DFT results

LaIr2Si [No. 141] by DFT-r2SCAN → average volume of lanthanum atoms by Bader partitioning 19.6 Å^3, average volume of iridium atoms by Bader partitioning 23.0 Å^3, average volume of silicon atoms by Bader partitioning 10.2 Å^3
Y4RuAu3 [No. 123] by DFT-r2SCAN → average volume of yttrium atoms by Bader partitioning 15.3 Å^3, average volume of ruthenium atoms by Bader partitioning 27.3 Å^3, average volume of gold atoms by Bader partitioning 29.6 Å^3
CsPd2Te3 [No. 164] by r²SCAN+rVV10 → average volume of cesium atoms by Bader partitioning 39.0 Å^3, average volume of palladium atoms by Bader partitioning 20.8 Å^3, average volume of tellurium atoms by Bader partitioning 38.5 Å^3
BaScGa2 [No. 123] by DFT-r2SCAN → average volume of barium atoms by Bader partitioning 27.9 Å^3, average volume of scandium atoms by Bader partitioning 13.0 Å^3, average volume of gallium atoms by Bader partitioning 29.7 Å^3
Y2PtSi [No. 11] by DFT-r2SCAN → average volume of yttrium atoms by Bader partitioning 15.9 Å^3, average volume of platinum atoms by Bader partitioning 30.7 Å^3, average volume of silicon atoms by Bader partitioning 27.6 Å^3
C8H7NO3 [Pc] by r²SCAN+rVV10 → average volume of carbon atoms by Bader partitioning 9.0 Å^3, average volume of hydrogen atoms by Bader partitioning 4.9 Å^3, average volume of oxygen atoms by Bader partitioning 16.8 Å^3, average volume of nitrogen atoms by Bader partitioning 13.3 Å^3
Na6(SO4)2ClF [Fm-3m] by DFT-r2SCAN → average volume of sodium atoms by Bader partitioning 8.6 Å^3, average volume of sulfur atoms by Bader partitioning 3.6 Å^3, average volume of chlorine atoms by Bader partitioning 39.2 Å^3, average volume of oxygen atoms by Bader partitioning 17.7 Å^3, average volume of fluorine atoms by Bader partitioning 13.2 Å^3
Sr2AuSn [No. 123] by DFT-r2SCAN → average volume of strontium atoms by Bader partitioning 20.4 Å^3, average volume of gold atoms by Bader partitioning 38.0 Å^3, average volume of tin atoms by Bader partitioning 43.5 Å^3
Zr2Nb2Ru [No. 139] by DFT-r2SCAN → average volume of zirconium atoms by Bader partitioning 15.0 Å^3, average volume of niobium atoms by Bader partitioning 19.9 Å^3, average volume of ruthenium atoms by Bader partitioning 23.2 Å^3
Rb2Cu3NpF12 [No. 5] by r²SCAN+U+rVV10 → average volume of rubidium atoms by Bader partitioning 27.5 Å^3, average volume of copper atoms by Bader partitioning 9.3 Å^3, average volume of neptunium atoms by Bader partitioning 16.4 Å^3, average volume of fluorine atoms by Bader partitioning 14.7 Å^3
Zr3Mn2Ga6 [No. 59] by DFT-r2SCAN → average volume of zirconium atoms by Bader partitioning 15.4 Å^3, average volume of manganese atoms by Bader partitioning 14.1 Å^3, average volume of gallium atoms by Bader partitioning 18.8 Å^3
La5Ge2Se2 [No. 64] by r²SCAN+rVV10 → average volume of lanthanum atoms by Bader partitioning 24.9 Å^3, average volume of germanium atoms by Bader partitioning 30.3 Å^3, average volume of selenium atoms by Bader partitioning 33.0 Å^3
Sr3Mg2Au4 [C2/m] by DFT-r2SCAN → average volume of strontium atoms by Bader partitioning 20.3 Å^3, average volume of magnesium atoms by Bader partitioning 8.9 Å^3, average volume of gold atoms by Bader partitioning 39.6 Å^3
Y2MgPtO6 [No. 14] by DFT-r2SCAN → average volume of yttrium atoms by Bader partitioning 12.1 Å^3, average volume of magnesium atoms by Bader partitioning 4.4 Å^3, average volume of platinum atoms by Bader partitioning 12.1 Å^3, average volume of oxygen atoms by Bader partitioning 12.4 Å^3
C26H20B2Br2N4O4 [No. 2] by r²SCAN+rVV10 → average volume of carbon atoms by Bader partitioning 10.5 Å^3, average volume of hydrogen atoms by Bader partitioning 5.4 Å^3, average volume of boron atoms by Bader partitioning 2.0 Å^3, average volume of oxygen atoms by Bader partitioning 18.9 Å^3, average volume of nitrogen atoms by Bader partitioning 14.7 Å^3, average volume of bromine atoms by Bader partitioning 36.0 Å^3
RbScGeBr6 [No. 149] by r²SCAN+rVV10 → average volume of rubidium atoms by Bader partitioning 29.4 Å^3, average volume of scandium atoms by Bader partitioning 10.4 Å^3, average volume of germanium atoms by Bader partitioning 17.3 Å^3, average volume of bromine atoms by Bader partitioning 40.5 Å^3